Simulation summary

According to r2SCAN+rVV10, the (111) facet of Y2Zn5Si (yttrium zinc silicide) (P2_1/m, no. 11) has a work function of 3.96 eV.
At the r²SCAN level, the (01-15) facet of Sc2TeS (R3m, no. 160) (outermost layer Te, subsurface Sc2S) shows a work function of 3.40 eV.
At the r²SCAN level, the (001) facet of Eu2Os3B5 (europium osmium boride) (C2, no. 5) (outermost layer B, subsurface Os) shows a work function of 5.82 eV.
According to r2SCAN+rVV10, the (131) facet of TlEr3Te2 (thallium erbium telluride) (C2/m, no. 12) has a work function of 3.69 eV.
At the r²SCAN level, the (210) facet of β-MnB shows a work function of 4.89 eV.
According to PBEsol, a (10-10) slab of Mg-Eu compound Mg2Eu (~11 Å thick) has a work function of 2.99 eV.
According to r²SCAN, the (100) facet of Al2IrRhFe2Ti2 (P-4m2, no. 115) (outermost layer TiFeRhAl, subsurface TiFeIrAl) has a work function of 4.48 eV.
According to r²SCAN, the (10-10) facet of Ca-Pd compound Ca3Pd2 (R-3, no. 148) (outermost layer Ca2Pd, subsurface Pd) has a work function of 2.97 eV.